According to r2SCAN, Y2ZnGe (No. 11) has a plasma frequency of 2.72 eV, an rms electron group velocity at EF of 3.34 ×10⁵ m/s, a λ × ρ0 of 23.7 ×10⁻¹⁶ Ω m², a smallest intraband plasma frequency of 2.29 eV, an ωp,max of 2.99 eV and a ρ × λ (best axis) of 19.7 ×10⁻¹⁶ Ω m². At the r2SCAN level, Hf2Ru5B2Sb (No. 127) shows a Hf 5d orbital occupancy per atom of 2.8, an occupied Hf 5d band center relative to the Fermi level of -2.81 eV, a Ru 4d orbital occupancy per atom of 7.4, an occupied Ru 4d band center relative to the Fermi level of -2.74 eV, a B 2p orbital occupancy per atom of 2.4 and an occupied B 2p band center relative to the Fermi level of -4.23 eV. At the r2SCAN+rVV10 level, Ca2AuBi (P4/mmm) shows an average volume per atom of 26.4 Å^3/atom. At the r2SCAN level, TaMoC (No. 129) shows a superconducting pairing gap of 2.8 meV, a relative variation of the superconducting energy gap Δ of 35 %, a λL of 48 nm, a superconducting coherence length of 18 nm, a renormalized Sommerfeld coefficient γ0(1 + λep) of 9.4 mJ/(K² mol of formula units) and a spin-summed density of states at the Fermi energy of 0.61 per eV per atom. At the HSE06+SOC level, CB electrons in CdGa4Sb4S (No. 160) shows a (S²σ/τ)_max at T = 900 K of 42 ×10¹⁰ W/(m K² s). According to r2SCAN+rVV10, anti-rutile-type Ti2N(111) covered by Ru(0001) (remark: this method failed its lab check) has a separation work of 3.96 J m⁻², an effective work of adhesion min(W_sep, 2γ_metal) of 3.96 J m⁻² and an equilibrium wetting angle θeq of 77 degrees. At the r2SCAN level, Sn-119 Mossbauer data on Zr6ZnSn (No. 200) shows a Sn IS vs. CaSnO3 or SnO2 of 1.55 mm/s and a QS(Sn) of 0.00 mm/s. According to r2SCAN, Ni5Si3 (No. 15) has a Ni–Si nearest-neighbor distance of 2.26 Å.